[Boltzmann equation in r²SCAN+rVV10] AlGe₂Si₂As in #31, temperature: 300: direction-averaged lattice thermal conductivity κ_L at 300 K from dispersion-corrected r2SCAN = 72.6 W/m·K, minimum over directions of the lattice thermal conductivity κ_l at 300 K from r2SCAN Boltzmann transport = 58.30 W/m·K, κ_L,max/κ_L,min at 300 K (r2SCAN, BTE) = 1.53, mean phonon Γ/ω at 300 K (r2SCAN BTE) = 0.20 %, Wigner coherence term as a fraction of the total lattice thermal conductivity at 300 K (r2SCAN, Boltzmann transport) = 1.25 %
[Boltzmann equation in r²SCAN+rVV10] CsRbPb₂ in #142, temperature: 300: direction-averaged lattice thermal conductivity κ_L at 300 K from dispersion-corrected r2SCAN = 0.21 W/m·K, minimum over directions of the lattice thermal conductivity κ_l at 300 K from r2SCAN Boltzmann transport = 0.20 W/m·K, κ_L,max/κ_L,min at 300 K (r2SCAN, BTE) = 1.17, mean phonon Γ/ω at 300 K (r2SCAN BTE) = 6.20 %, Wigner coherence term as a fraction of the total lattice thermal conductivity at 300 K (r2SCAN, Boltzmann transport) = 33.66 %